Computed values

At the HLE16 level, CaCu2O4Si (I-42m) shows an electron effective mass of 0.46 m0.

According to r2SCAN, Be2Cs3O6Pa (P-3m1) has an electron effective mass of 1.40 m0.

According to r2SCAN, Ni4Sb4Ti2Zr (I-42m) has an electron effective mass of 1.20 m0.

According to rVV10, C18H12Br4 (P-1) (remark: doubtful) has an electron effective mass of 0.62 m0.

According to r2SCAN+D3(BJ), As3B4Ga2N3 (Amm2) has an electron effective mass of 0.46 m0.

According to r2SCAN, Al6Mn3Nb2V (Imm2) (remark: doubtful) has an electron effective mass of 0.62 m0.

At the PBEsol+D3 level, Mg2N4SiSn (I-42m) (under 4.5 GPa) shows an electron effective mass of 0.25 m0.